Simulation summary

- Rb2MgCdBi2 in P-4m2: HSE06 computed electronic band gap 0.40 eV